CuTi4Si4 in C2/m; r²SCAN; absorption of a small sphere in water (400 to 700 nm) 15 μm²/μm³; absorption of a small sphere in water (700 to 1350 nm) 5.1 μm²/μm³
GaN, chromium interstitial; HSE06 (remark: further charges may be stable); zero phonon line (electron capture at charge +3) 1.80 eV; relaxation energy (electron capture at charge +3) 0.73 eV; mean phonon energy (electron capture at charge +3) 73 meV; lower bound on the Huang Rhys factor (electron capture at charge +3) 10.1; classical barrier to nonradiative capture (electron capture at charge +3) 0.39 eV; emission peak if radiative (electron capture at charge +3) 1.06 eV
TaCa2N3 in Cmc21, (110) surface, N-terminated, with CaTaN beneath; r²SCAN; surface energy 1.8 J/m2
Cs3RbK4Br8 in R-3m; r2SCAN+rVV10; field gradient Vzz (Cs) -3.79 ×10²¹ V/m²; field gradient's asymmetry (Cs) 0.44; quadrupole coupling size (Cs) 0.314 MHz; highest NQR line (Cs) 0.066 MHz; field gradient Vzz (Rb) -2.04 ×10²¹ V/m²; field gradient's asymmetry (Rb) 0.00
Pt3Au2Ga2 in R-3m; r²SCAN; energy of formation -0.3 eV/atom
BiNiCeH2 in P63/mmc; r²SCAN; states at the Fermi level 0.17 per eV per atom
crystalline Ta3MoN4/a-HfO2 gate stack; r2SCAN with HSE06 band edges (remark: a learned potential made the glass; doubtful); hole barrier 3.384 eV
CuYb2Ge6 in Amm2; r²SCAN; volume 19 Å³/atom
GaAl3N4 in Pm, Si on Ga's site, in the growth that favours it most; r2SCAN with HSE06 band edges; formation energy with Fermi level at valence band top (charge +1) -2.75 eV; formation energy with Fermi level at valence band top (charge 0) 2.13 eV
Pd4Se(100) (P-421c) on InGaP2(100) (P-4m2) [zincblende (110)]; r2SCAN+rVV10; shortest distance across 2.28 Å
AlInCu2S4 in I-42m, hydrogen interstitial, in the growth environment that most promotes this defect; r2SCAN with HSE06 band edges; formation energy with Fermi level in mid gap 1.74 eV
LaGaV2O8 in P-3m1; r²SCAN; electrons per atom (filled shells, Ga 4p) 0.6; band centre from the valence band top (filled shells, Ga 4p) -4.15 eV; electrons per atom (filled shells, V 3d) 2.9; band centre from the valence band top (filled shells, V 3d) -3.15 eV; electrons per atom (filled shells, O 2p) 4.8; band centre from the valence band top (filled shells, O 2p) -2.18 eV
Eu2YTaO6 in P21/c; r²SCAN; electron density of states mass 1.2 m_e; effective density of conduction states at 300 K 3.4e+19 per cm³; distance to the next conduction band of its spin 0.01 eV; distance to the next valence band of its spin 0.00 eV
ZnSb3O8 in P-421m; r²SCAN; width of the clear window above the lowest plasmon 0.16 eV; width of the hyperbolic range of photon energy 0.38 eV; chroma C* 12; lightness L* 32; redness a* 9; yellowness b* -8
CrCaF6 in Fm-3m; r2SCAN+U; mean Bader basin volume (Ca) 12.0 Å³; mean Bader basin volume (Cr) 6.3 Å³; mean Bader basin volume (F) 16.4 Å³
PbTiO3(100) (P4mm) on CaSnO3(010) (Pnma); r2SCAN+rVV10; work of separation 2.91 J/m²; shortest distance across 1.93 Å; interface dipole 1.53 eV